DFT results

| Compound | Symmetry | Functional | Result |
|---|---|---|---|
| VHfMoC<sub>3</sub> | P-3m1 | GGA-PBEsol | unit cell volume (12 atoms) 123.6 Å³ |
| Ga<sub>13</sub>CN | R3m | HSE | volume of the unit cell (hexagonal axes, Z = 3) 874.0 Å³ |
| Ag<sub>2</sub>Al<sub>6</sub>AsP<sub>3</sub>Te<sub>4</sub> | Fmm2 | PET-OMat-S (machine-learned potential) | unit cell volume 1667 Å³; number of formula units Z 4 |
| FeCrF<sub>4</sub> | C2/m | r²SCAN | volume of the conventional unit cell 148.8 Å³; number of formula units Z 2 |
| Eu<sub>2</sub>H<sub>3</sub>S<sub>3</sub>Cl | Pm | r²SCAN+rVV10 | unit cell volume (9 atoms) 185.0 Å³ |
| Zn<sub>7</sub>S<sub>3</sub>TeSe<sub>3</sub> | Cm | MACE-MPA-0 (machine-learned potential) | volume of the unit cell (28 atoms) 641.7 Å³ |
| HfTa3 | P4/mmm | HSE | unit cell volume 75.80 Å³; number of formula units Z 1 |
| TiTa<sub>2</sub>NbO<sub>8</sub> | C2/m | PBEsol+U | unit-cell volume 275.2 Å³; number of formula units Z 2 |
| Cd<sub>4</sub>H<sub>5</sub>F<sub>3</sub> | P-43m | rSCAN | conventional cell volume (12 atoms) 141.8 Å³ |
| WMoO<sub>4</sub> | P-6m2 | rev-vdW-DF2 | volume of the unit cell 69.17 Å³; number of formula units Z 1 |
| Mg6SiGe2 | Immm | SevenNet-0+D3(BJ) (machine-learned potential) | unit-cell volume (Z = 2) 375.9 Å³ |
| Sr<sub>6</sub>HfO<sub>8</sub> | Fm-3m | OFR2 | conventional cell volume (60 atoms) 1025 Å³ |
| Sc4MnGa3 | R-3m | r²SCAN | volume of the conventional unit cell (hexagonal axes, Z = 3) 453.1 Å³; volume per atom 18.88 Å³ |
| RuIrGeTi | P4mm | MACE-MPA-0 (machine-learned potential) | cell volume V 57.63 Å³; number of atoms in the cell 4 |
| ordered Hf<sub>0.5</sub>Ti<sub>0.5</sub>WO<sub>4</sub> | Imm2 | SevenNet-0 (machine-learned potential) | unit cell volume 290.9 Å³; number of atoms in the cell 24 |
| CsRbK<sub>2</sub>Ca<sub>4</sub>As<sub>4</sub> | I4mm | GGA-PBEsol | volume of the unit cell 813.2 Å³; number of formula units Z 2 |
| HoScOs4 | P63mc | r²SCAN | cell volume (12 atoms) 205.2 Å³; volume per atom 17.10 Å³ |
| Nd2ReC2 | Pnma | r²SCAN | volume of the unit cell 366.6 Å³; number of formula units Z 4 |
| Al<sub>2</sub>SnTe | I-42d | MACE-MPA-0 (machine-learned potential) | unit-cell volume (16 atoms) 491.9 Å³ |
| Ag<sub>6</sub>Au<sub>2</sub>Sb | Immm | r²SCAN | unit cell volume 329.6 Å³; number of formula units Z 2 |
| simple cubic Bi | - | LDA+SOC | volume of the conventional unit cell 33.56 Å³; number of atoms in the cell 1; volume per atom 33.56 Å³ |
| HfZr5Ga3N3 | Cm | r²SCAN | conventional cell volume 384.6 Å³; number of atoms in the cell 24; volume per atom 16.03 Å³ |
| La3CdAlS7 | P63 | r²SCAN | unit cell volume (Z = 2) 565.2 Å³; volume per atom 23.55 Å³ |
| TaNi2Si2 | I4/mmm | r²SCAN | unit cell volume 126.5 Å³; number of formula units Z 2 |